Calculated properties

Sr2CeF8 in I-42m
functional: DFT-r2SCAN
energy of the next conduction band above the lowest one: 0.04 eV
effective hole mass: 11 m_e
valence-band density-of-states effective mass: 19 m_e
valence band effective density of states N$_{v}$ at 300 K: 2.1e+21 cm⁻³
energy separation ΔE to the next valence band: 0.00 eV